Calculated properties

When tetragonal Pt2ZnAl2Si (space group P-4m2) is calculated with r2SCAN, the magnetic moment is 0.00 μB per formula unit.